Calculated properties

* HfCuSiAs in #129: PBEsol with the coupling to phonons Sommerfeld coefficient γ 1.79 mJ/(mol K²)
* ScNi2Zn in Fm-3m: r2SCAN meta-GGA theoretical band gap 0.0 eV
* CdCl₂ in #166, 2D sheet, 3 ML: DFT-LDA cleavage energy 0.2 J/m2
* NaIn₂Cl₃ in #65: r²SCAN+rVV10 density 3.74 g/cm³, energy above competing phases 39 meV/atom, cohesive energy 3.08 eV/atom
* ZrTe₂ in #164, 2D sheet, layer number N = 1: DFT-LDA cleavage energy 0.3 J/m2
* ε-TiH₂ in #139: DFT (PBE) (remark: doubtful) mean Fermi velocity 2.414 10⁵ m/s
* Si₂O₃(SO₄) in #8: r²SCAN0 volume 14 Å³/atom
* Hg₂Mo₃Te₃ in #187: r²SCAN+rVV10 formation energy -0.1 eV/atom
* SiN in #36: r²SCAN, averaged at 300 K mean hole mass 0.62 mₑ
* Ba₂LaNbO₆ in #225: r2SCAN meta-GGA bulk modulus 133 GPa
* NiPdBe2 in P4/mmm: DFT (PBEsol) magnetic moment 0.0 μB/atom
* LaMnSn₂ in #129: r2SCAN meta-GGA density 6.70 g/cm³, energy above competing phases 36 meV/atom, cohesive energy 3.95 eV/atom, states at Fermi level 0.52 per eV per atom